First-principles data

- InK2Cl5 [C2], same cell size and shape as K2InBr5: CAM-B3LYP+SOC minimum optical phonon frequency ω_min at the Γ point (imaginary modes negative) 39.01 1/cm
- Ag4CuS2 [R-3m]: r²SCAN Cu-site Vzz -2.29 ×10²¹ V/m², asymmetry parameter η of the Cu EFG tensor 0.00, modulus of the copper nuclear quadrupole coupling e²Qq/h 12.2 MHz, highest Cu NQR frequency 6.09 MHz, S-site Vzz 1.02 ×10²¹ V/m², asymmetry parameter η of the S EFG tensor 0.00
- TlBi3O4Cl2 [Amm2]: r²SCAN+rVV10 valence-band separation Ev1 − Ev2 0.81 eV
- TaO5As [P4/n]: r²SCAN C11 205 GPa, C12 -32.8 GPa, C13 42.7 GPa, C33 173 GPa, C44 56.8 GPa, C66 56.0 GPa
- B-Ta2O5 [C2/c], Gd on Ta's site: r²SCAN with HSE06 band edges (remark: further charges may be stable) Franck-Condon shift dFC for capture of an electron by a center of charge -1 1.37 eV, mean energy of the phonons coupled to electron capture by a center of charge -1 53 meV, Huang–Rhys factor S (lower bound, electron capture, q = -1) 25.7, classical activation energy for non-radiative electron capture by a centre of charge -1 0.84 eV, Eem (radiative e⁻ capture, initial charge -1) 2.15 eV
- AlV3Ta2 [R-3m]: r²SCAN Ta-site Vzz -2.77 ×10²¹ V/m², asymmetry parameter η of the Ta EFG tensor 0.00, modulus of the tantalum nuclear quadrupole coupling e²Qq/h 212 MHz, highest Ta NQR frequency 45.5 MHz, V-site Vzz 3.81 ×10²¹ V/m², asymmetry parameter η of the V EFG tensor 0.10
- IrCo3O6 [R3]: r²SCAN volume per atom 9.1 Å3/atom
- lanarkite-type MoPb2O5: r²SCAN shifted to the HSE06 gap direct absorption edge (α = 1 μm⁻¹) 4.11 eV, computed absorption onset energy minus bandgap 0.33 eV, direct absorption edge (α = 10 μm⁻¹) 4.44 eV, absorption coefficient at 589 nm from direct transitions 0.00 per μm, ideal PCE at 0.5 μm absorber thickness (direct transitions only) 0.0 %
- double perovskite WMgBa2O6 [Fm-3m]: r²SCAN vib. free energy (50 K) 60 meV per atom, vib. free energy (100 K) 58 meV per atom, vib. free energy (200 K) 47 meV per atom, vib. free energy (298 K) 28 meV per atom, vib. free energy (600 K) -67 meV per atom, vib. free energy (1000 K) -249 meV per atom
- HfTeSe4 [C2/m]: r²SCAN+rVV10 and r²SCAN wavenumber of the most intense infrared band 102 1/cm, IR intensity of the most intense mode 953 km/mol, total infrared intensity 3377 km/mol, largest ωLO among the polar modes 232 1/cm
- Bi2NiFeHf2 [I-42d]: HSE computed min. direct gap 1.33 eV, computed SOC-corrected band gap 0.90 eV, computed minimum direct band gap with spin-orbit coupling 1.28 eV
- C12H12BIN8Pb [P-1]: r²SCAN+rVV10 C45 -0.3 GPa, C46 0.1 GPa, C56 0.3 GPa
- MoW2Se6 [P-6m2]: r²SCAN shifted to the HSE06 gap + SOC computed absorption onset energy minus bandgap 0.28 eV, direct absorption edge (α = 10 μm⁻¹) 2.17 eV, absorption coefficient at 589 nm from direct transitions 8.9 per μm, ideal PCE at 0.5 μm absorber thickness (direct transitions only) 24.0 %
- PdTa [P4/nmm], Mn_Ta, sublattice concentration 1/16: GGA-PBEsol substitution energy 0.96 eV
- CaSrF4 [R-3m], La_Ca, defect formation energy minimized over growth conditions: r²SCAN with HSE06 band edges (remark: further charges may be stable) formation energy (EF = Eg/2) -2.73 eV
- Pd4NiFe [Cmmm]: r²SCAN worst-axis ρ0λ 13.6 ×10⁻¹⁶ Ω m², transport spin polarization 49 %
- TcMoB4 [Pmmn]: r²SCAN bulk elastic modulus 307 GPa
- Li2TiCrS4 [P2/m]: GGA-PBEsol longitudinal wave speed cL in a polycrystal 6.134 km s⁻¹, S-wave velocity of the polycrystalline material 3.647 km s⁻¹, θD from the mean sound velocity 485.9 K
- Sn4GeSe5 [I4], p-type carriers: r²SCAN + SOC (remark: The undoped crystal's own electrons and holes change the coefficient by 10 μV/K or more up to 10¹⁹ per cm³ at 600 K and up to 10²⁰ at 900 K, and the second set's often at heavier doping and lower temperature too. Those values hang on the gap, and on giving electrons and holes the same relaxation time. r2SCAN usually makes a gap too narrow. HSE06 gives these bands a gap of 0.34 eV) maximum power factor divided by relaxation time at 300 K with a Seebeck coefficient magnitude of at least 100 μV/K 14 ×10¹⁰ W/(m K² s)
- RaSr3S4 [Cmmm], neutral Sr vacancy (site 1 of 2), 32-atom cell, from the pure elements: GGA-PBEsol formation energy 7.64 eV
- CaSrN2 [C2/m]: r²SCAN volume per atom 19.9 Å3/atom
- Ru2SbAs3 [Pm]: r²SCAN pressure derivative of the band gap -2.7 meV/GPa, computed hydrostatic deformation potential of the gap (dE_g/dlnV) 0.40 eV, computed hydrostatic deformation potential of the lowest direct gap (dE/d ln V) -0.85 eV, bulk modulus (K) 148 GPa
- HfTe3 [Cmcm]: r²SCAN+rVV10 layer thickness between outermost atomic planes 6.73 Å, stacking period per layer in the parent crystal 10.22 Å, closest interlayer contact distance 4.04 Å
- antifluorite K2Se [Fm-3m]: r²SCAN+rVV10 average frequency weighted by the K partial VDOS 111 1/cm, average frequency weighted by the Se partial VDOS 96 1/cm
- FeRb2F5 [Pnma], at a temperature of 300 K: r²SCAN+U size of cubic forces relative to harmonic forces in per cent for classical thermal motion 25, 100 × τ_4ph⁻¹/τ_total⁻¹ for heat-carrying modes 15, coherence contribution to lattice thermal conductivity in percent 36
- CH6N2O3 [Pbcn]: r²SCAN+rVV10 energy above the convex hull 275 meV per atom, cohesive energy of the solid 3.90 eV atom⁻¹, density ρ 1.60 g cm⁻³
- Cr3Sr5O12Cl [P63]: r²SCAN+U magnetization M 0.14 Bohr magnetons per atom
- V2PaTl3S6 [C2/m]: r²SCAN largest sphere-integrated spin magnetisation 2.25 μB
- Imm2 Cu2SnTe3(010) on top of Ia-3 Dy2O3(110): r²SCAN+rVV10 (remark: this method failed a lab check: work of separation) work of separation 0.54 J/m²
- FeAcLaN3 [P21/m]: HSE computed VBM–CBM gap 1.48 eV
- Fe2SrOS2 [Pmmn], Ga_Fe, dopant: Ga, 12.5%: r²SCAN (remark: not the ground state; doubtful: the average over energy may be far from the value at the Fermi level itself, and can even change the other way) N(E) within ~0.4 eV of EF 0.245 states/eV per atom
- SnAs4Se7 [P-3m1]: r²SCAN+rVV10 shifted to the HSE06 gap computed absorption onset energy minus bandgap 0.23 eV, direct absorption edge (α = 10 μm⁻¹) 1.13 eV, absorption coefficient at 589 nm from direct transitions 76 per μm, ideal PCE at 0.5 μm absorber thickness (direct transitions only) 12.6 %